We ran r2SCAN on In3 Mg12 Pd1 (space group P4/mmm) (remark: metallic, and in good metals electrons carry most of the heat) and found that its B/G ratio is 2.22, its longitudinal sound velocity vL is 4.62 km/s, its transverse speed of sound is 2.45 km/s, its average sound speed v_avg is 2.74 km/s, its Debye temperature θD is 295 K and its amorphous limit of the lattice thermal conductivity is 0.69 W/m·K.
We ran r2SCAN on CeRh2P2 (space group P4/nmm) (remark: metallic, and in good metals electrons carry most of the heat) and found that its B/G ratio is 2.26, its longitudinal sound velocity vL is 5.59 km/s, its transverse speed of sound is 2.95 km/s, its average sound speed v_avg is 3.30 km/s, its Debye temperature θD is 386 K and its amorphous limit of the lattice thermal conductivity is 0.99 W/m·K.
When Fe6 Mn1 V1 (space group Pm-3) is calculated with r2SCAN (remark: metallic, and in good metals electrons carry most of the heat), the B/G ratio is 1.53, the longitudinal sound velocity vL is 6.01 km/s, the transverse speed of sound is 3.55 km/s, the average sound speed v_avg is 3.93 km/s, the Debye temperature θD is 509 K and the amorphous limit of the lattice thermal conductivity is 1.4 W/m·K.
When CsCl-type PrZn is calculated with r2SCAN (remark: metallic, and in good metals electrons carry most of the heat), the B/G ratio is 1.89, the longitudinal sound velocity vL is 3.71 km/s, the transverse speed of sound is 2.07 km/s, the average sound speed v_avg is 2.30 km/s, the Debye temperature θD is 233 K and the amorphous limit of the lattice thermal conductivity is 0.51 W/m·K.